Calculated properties

With r2SCAN+U with spin-orbit coupling, we obtain for FeSbO3 (Pnma) a canting angle of the magnetic moments of 0.51 deg and a weak FM moment per magnetic site of 0.043 Bohr magnetons.
With DFT-PBEsol, we obtain for a neutral W-on-Mo antisite (site 3 of 3) in W7Mo5 (Cmmm) (24-atom cell) a mean density of states in a window of roughly ±0.4 eV centred on E_F of 0.555 states/eV per atom.
With MACE-MPA-0 (machine-learned potential), we obtain for a neutral Ru vacancy (next to 4 Al and 4 Ta) in TiTa2Ru6Al3 (P-3m1) (36-atom cell, from the pure elements) an energy of formation of 2.67 eV.
With r2SCAN+rVV10, we obtain for hexagonal pentatitanium trisilicide (10-10) grown on trigonal barium magnesium niobate (11-20) a d_min (film–substrate) of 1.92 Å and an interface dipole potential step ΔV of 1.04 eV.
Calculations on Ca2AlTiO5 (Cc) with r2SCAN+U yield an electron effective mass along [010] of 0.72 m0, a m_e*[001] of 0.77 m0 and a m_e* (⊥ bc) of 21 m0.
Calculations on PbMo6O12 (R-3) with DFT-r2SCAN yield a shear modulus μ of 58 GPa and an E of 145 GPa.
Calculations on a trivanadium silicide contact on aluminum antimonide (110) with r2SCAN with HSE06 band edges (remark: this method failed a lab check: a barrier's change between two contacts on one III–V crystal; this method failed a lab check: a barrier's change between two nitrides or other such compounds on Si or Ge) yield an electron injection barrier of 0.86 eV and a hole injection barrier of 0.71 eV.
With DFT (LDA), we obtain for tantalum monophosphide (TaP) (I41md) (-1.5% biaxial strain in the (100) plane) a strain energy per atom of 7.789 meV per atom and an average of the two in-plane principal stresses (tension taken as positive) of -5.471 GPa.